Simulation summary

According to PET-OMat-S (machine-learned potential), intermetallic La2Pd4CuGa3 (P-4m2) has a unit cell volume of 197.1 Å³, a number of atoms in the cell of 10 and a volume per atom of 19.71 Å³.